ScInSe2 (space group R-3m)
functional: r2SCAN + SOC
remark: The undoped crystal's own electrons and holes change the coefficient by 10 μV/K or more up to 10¹⁹ per cm³ at 600 K and up to 10¹⁹ at 900 K, and the second set's often at heavier doping and lower temperature too. Those values hang on the gap, and on giving electrons and holes the same relaxation time. r2SCAN usually makes a gap too narrow. HSE06 gives these bands a gap of 0.44 eV
undoped conductivity over relaxation time (300 K): 0.029 ×10¹⁸ per Ω m s
undoped conductivity over relaxation time (600 K): 0.79 ×10¹⁸ per Ω m s
undoped conductivity over relaxation time (900 K): 2.8 ×10¹⁸ per Ω m s

Cd1 K2 Sb2 Sr1 (space group Pmc2_1, No. 26)
functional: r2SCAN + SOC
remark: The undoped crystal's own electrons and holes change the coefficient by 10 μV/K or more up to 10¹⁸ per cm³ at 600 K and up to 10¹⁹ at 900 K, and the second set's often at heavier doping and lower temperature too. Those values hang on the gap, and on giving electrons and holes the same relaxation time. r2SCAN usually makes a gap too narrow. HSE06 gives these bands a gap of 0.73 eV
undoped conductivity over relaxation time (a, 300 K): 1.8e-05 ×10¹⁸ per Ω m s
undoped conductivity over relaxation time (a, 600 K): 0.015 ×10¹⁸ per Ω m s
undoped conductivity over relaxation time (a, 900 K): 0.19 ×10¹⁸ per Ω m s
undoped conductivity over relaxation time (b, 300 K): 6.9e-06 ×10¹⁸ per Ω m s
undoped conductivity over relaxation time (b, 600 K): 0.0053 ×10¹⁸ per Ω m s
undoped conductivity over relaxation time (b, 900 K): 0.060 ×10¹⁸ per Ω m s